{"compound": "Cl2 Se1 Zn2", "space_group": "C2, No. 5", "method": "r2SCAN+rVV10", "hole effective mass in the heaviest direction [m_0]": 4.50, "energy separation to the next band at the valence band maximum [eV]": 0.00, "minimum CB to CB+1 separation ΔE_min around the CBM [eV]": 1.18, "minimum VB1–VB2 splitting over states near the VBM [eV]": 0.00, "magnitude of the exchange splitting of the conduction band edge [eV]": 0.00, "abs(Ev↑ − Ev↓) [eV]": 0.00}
{"compound": "NaSmSe2", "space_group": "R-3m", "method": "r2SCAN+rVV10", "hole effective mass in the heaviest direction [m_0]": 1.09, "hole density-of-states effective mass [m_0]": 2.30, "energy separation to the next band at the valence band maximum [eV]": 0.00, "minimum VB1–VB2 splitting over states near the VBM [eV]": 0.00}
{"compound": "PbSbO2Br", "space_group": "Cmcm", "method": "r2SCAN+rVV10", "hole effective mass in the heaviest direction [m_0]": 1.81, "energy separation to the next band at the valence band maximum [eV]": 0.38, "minimum CB to CB+1 separation ΔE_min around the CBM [eV]": 0.36, "minimum VB1–VB2 splitting over states near the VBM [eV]": 0.00}
{"compound": "Cl2 Pd1 S1", "space_group": "P-1, No. 2", "method": "r2SCAN+rVV10", "hole effective mass in the heaviest direction [m_0]": 15.69, "energy separation to the next band at the valence band maximum [eV]": 0.33, "minimum CB to CB+1 separation ΔE_min around the CBM [eV]": 0.01, "minimum VB1–VB2 splitting over states near the VBM [eV]": 0.06, "averaged effective mass of the heavier carrier type (electron or hole) [m_0]": 3.43}
{"compound": "orthorhombic MgSiN2", "space_group": "Pna21", "method": "r²SCAN", "hole effective mass in the heaviest direction [m_0]": 3.16, "energy separation to the next band at the valence band maximum [eV]": 0.00, "minimum CB to CB+1 separation ΔE_min around the CBM [eV]": 1.09, "minimum VB1–VB2 splitting over states near the VBM [eV]": 0.00, "magnitude of the exchange splitting of the conduction band edge [eV]": 0.00, "abs(Ev↑ − Ev↓) [eV]": 0.00}
{"compound": "monoclinic ZnWO4", "method": "r²SCAN", "hole effective mass in the heaviest direction [m_0]": 3.82, "energy separation to the next band at the valence band maximum [eV]": 0.34, "minimum CB to CB+1 separation ΔE_min around the CBM [eV]": 0.65, "minimum VB1–VB2 splitting over states near the VBM [eV]": 0.04, "averaged effective mass of the heavier carrier type (electron or hole) [m_0]": 2.17, "⟨m*⟩(heavier carrier)/⟨m*⟩(lighter carrier)": 1.41}
{"compound": "As2 Ba2 Cd2 Sb1", "space_group": "C2/m, No. 12", "method": "r2SCAN+rVV10", "hole effective mass in the heaviest direction [m_0]": 6.10, "energy separation to the next band at the valence band maximum [eV]": 0.50, "minimum CB to CB+1 separation ΔE_min around the CBM [eV]": 0.39, "minimum VB1–VB2 splitting over states near the VBM [eV]": 0.31, "averaged effective mass of the heavier carrier type (electron or hole) [m_0]": 0.36, "electron–hole directional contrast": 5.7}
{"compound": "CuSi2AsP2", "space_group": "Cc", "method": "r2SCAN+rVV10", "hole effective mass in the heaviest direction [m_0]": 1.63, "energy separation to the next band at the valence band maximum [eV]": 0.35, "minimum CB to CB+1 separation ΔE_min around the CBM [eV]": 0.27, "minimum VB1–VB2 splitting over states near the VBM [eV]": 0.27, "averaged effective mass of the heavier carrier type (electron or hole) [m_0]": 0.38, "electron–hole directional contrast": 9.0}
{"compound": "SrMg5Sb2As2", "space_group": "P-3m1", "method": "r2SCAN+rVV10", "hole effective mass in the heaviest direction [m_0]": 3.56, "energy separation to the next band at the valence band maximum [eV]": 0.00, "minimum CB to CB+1 separation ΔE_min around the CBM [eV]": 0.12, "minimum VB1–VB2 splitting over states near the VBM [eV]": 0.00, "limited density-of-states mass mde for electrons [m_0]": 1.59}
{"compound": "demicheleite-(Cl) (BiSCl)", "method": "r²SCAN", "hole effective mass in the heaviest direction [m_0]": 1.82, "energy separation to the next band at the valence band maximum [eV]": 0.59, "minimum CB to CB+1 separation ΔE_min around the CBM [eV]": 0.39, "minimum VB1–VB2 splitting over states near the VBM [eV]": 0.30, "limited electron density-of-states effective mass (r2SCAN) [m_0]": 1.14}
{"compound": "Bi1 Cd1 Cl1 O2", "space_group": "Cmcm, No. 63", "method": "r2SCAN+rVV10", "remark": "or more", "hole effective mass in the heaviest direction [m_0]": 50}
{"compound": "Ac1 La1 O2 Te1", "space_group": "Cmcm, No. 63", "method": "r²SCAN", "hole effective mass in the heaviest direction [m_0]": 2.65, "energy separation to the next band at the valence band maximum [eV]": 0.99, "minimum CB to CB+1 separation ΔE_min around the CBM [eV]": 0.10, "minimum VB1–VB2 splitting over states near the VBM [eV]": 0.00, "magnitude of the exchange splitting of the conduction band edge [eV]": 0.00, "abs(Ev↑ − Ev↓) [eV]": 0.00}